DFT results

We ran MACE-MPA-0 (machine-learned potential) on MoCo3GeSi3 in R3 and found that its unit cell volume (hexagonal axes, 24 atoms) is 292.0 Å³. We ran AM05 on Ru2FePb in No. 225 and found that its unit cell volume (Z = 4) is 240.5 Å³. When Mg3HgSe2Te2 in No. 156 is calculated with AM05, the unit cell volume is 243.1 Å³, the number of formula units Z is 1 and the volume per atom is 30.39 Å³. When ScZrAl4 in No. 216 is calculated with DFT-LDA, the unit cell volume (24 atoms) is 409.0 Å³. We ran GGA-PBEsol on Sc5B2N7 in No. 12 and found that its unit cell volume is 302.4 Å³ and its number of formula units Z is 2. We ran GGA-PBEsol on Cd2Zn2Se3Te in No. 5 and found that its unit cell volume is 422.6 Å³ and its number of formula units Z is 2. When tetragonal scheelite lutetium niobate is calculated with HSE, the unit cell volume (Z = 4) is 286.4 Å³. When Ti5Se4 in No. 87 is calculated with GGA-PBE, the unit cell volume (Z = 2) is 330.1 Å³. We ran PET-MAD-S 1.6 (machine-learned potential) on Pt5InAs in No. 123 and found that its unit cell volume is 115.2 Å³ and its number of atoms in the cell is 7. We ran GGA-PBEsol on Ca3MgOF6 in No. 31 and found that its unit cell volume is 293.1 Å³ and its number of formula units Z is 2. When TiSiO4 in Cmmm is calculated with rigid-ion Morse (force field), the unit cell volume is 112.4 Å³ and the number of formula units Z is 2. When MoCo in Pmma is calculated with HSE, the unit cell volume is 49.64 Å³, the number of formula units Z is 2 and the volume per atom is 12.41 Å³. We ran r²SCAN+SOC on HfZr2Au in P4/mmm and found that its unit cell volume (4 atoms) is 84.82 Å³. When Ge5As3 in Pm-3m is calculated with GGA-PBE, the unit cell volume is 160.8 Å³ and the number of atoms in the cell is 8. When Pd2Pt6Zr in No. 44 is calculated with GGA-PBEsol, the unit cell volume (18 atoms) is 275.4 Å³. We ran r²SCAN+U+rVV10 on PdNb2O6 in No. 15 and found that its unit cell volume (36 atoms) is 523.8 Å³. When V5Pt in No. 2 is calculated with HSE12, the unit cell volume is 78.92 Å³ and the number of atoms in the cell is 6. We ran r²SCAN on ZrAuAl in P63/mmc and found that its unit cell volume is 110.5 Å³, its number of atoms in the cell is 6 and its volume per atom is 18.41 Å³. When antimony trisulfide in No. 11 is calculated with PET-MAD-S 1.6+D3(BJ) (machine-learned potential), the unit cell volume is 251.8 Å³ and the number of formula units Z is 2. When K3Nb2AsSe11 in No. 9 is calculated with r²SCAN+rVV10, the unit cell volume is 1877 Å³ and the number of formula units Z is 4. When SrN6 in No. 70 is calculated with SevenNet-l3i5 (machine-learned potential), the unit cell volume is 870.9 Å³ and the number of atoms in the cell is 56. When Ag3Au5Sn8 in No. 12 is calculated with SevenNet-l3i5 (machine-learned potential), the unit cell volume is 761.6 Å³ and the number of atoms in the cell is 32. When ScGeS3 in No. 148 is calculated with r²SCAN+rVV10, the unit cell volume (hexagonal axes, Z = 6) is 651.9 Å³. We ran r²SCAN+rVV10 on CuIn31Te16S32 in No. 8 and found that its unit cell volume (Z = 2) is 4934 Å³ and its volume per atom is 30.84 Å³.